Computed values

## Ru₅B₂ (P-6m2, #187)
r2SCAN meta-GGA results
unit cell volume (Z = 6): 485.5 Å³

## L12 NbRh₃
r2SCAN meta-GGA results
cell volume (Z = 1): 57.92 Å³

## Sr2TiMnO6 (P4/mmm)
DFT (PBEsol) results
remark: not the ground state
volume of the conventional unit cell: 114.8 Å³
number of atoms in the cell: 10
volume per atom: 11.48 Å³

## chromium(III) oxychloride (CrOCl) (Pmmn, #59)
HSEsol results
volume of the conventional unit cell (6 atoms): 99.24 Å³

## In (I41/amd)
PET-OMAD-S (machine-learned potential) results
unit cell volume: 106.0 Å³
number of atoms in the cell: 4

## Heusler Co₂MnSn
r2SCAN+D3 results
cell volume: 207.7 Å³
number of atoms in the cell: 16

## gallium antimonide (GaSb)
revPBE+D3(BJ) results
cell volume (Z = 4): 226.8 Å³

## PdNi₂ (Immm, #71)
DFT (PBE) results
volume of the unit cell (6 atoms): 75.04 Å³